When Bi3ScSe6 [P21/m] is calculated with HSE (remark: with a line 82% as strong at 73 cm⁻¹), the strongest IR-active phonon frequency from the HSE06 hybrid functional is 118 cm^-1.